Computed values

PbSi₂Ge₃ (space group C222₁)
functional: PET-MAD-S 1.6 (machine-learned potential)
cell volume V (24 atoms): 584.5 Å³
volume per atom: 24.36 Å³

ZnSn(BO3)2 (space group R-3)
functional: r²SCAN
cell volume (hexagonal axes, 30 atoms): 288.9 Å³
volume per atom: 9.630 Å³

Ca₂MnO₂(OH)₃ (space group P1̄)
functional: r2SCAN+U+rVV10
conventional cell volume (Z = 2): 241.1 Å³

La₂Mg₆SiGe (space group Amm2)
functional: PET-OMat-S (machine-learned potential)
volume of the unit cell: 490.3 Å³
number of formula units Z: 2
volume per atom: 24.52 Å³

orthorhombic TiNiSi
functional: PBEsol
unit cell volume: 153.6 Å³
number of formula units Z: 4
volume per atom: 12.80 Å³

V₂AgGa (space group P4/mmm)
functional: MS-PBEl
volume of the conventional unit cell (Z = 1): 57.86 Å³

MnFe₂IrSi₂ (space group P3̄m1)
functional: PBE
unit cell volume: 70.86 Å³
number of atoms in the cell: 6

CoSi (cobalt monosilicide) (space group P2₁/c)
functional: r²SCAN
conventional cell volume: 84.40 Å³
number of atoms in the cell: 8